Compound & Theory & Electron barrier from the first layer into the second [eV] & Hole barrier from the first layer into the second [eV] & Calculated first layer's gap [eV] & Calculated second layer's gap [eV] \\
\hline
In0.1875Al0.8125As0.125P0.875/AlP0.6875Sb0.3125 on GaAs(001) & HSE06 + spin-orbit coupling & 0.063 & -0.650 & 2.012 & 1.424 \\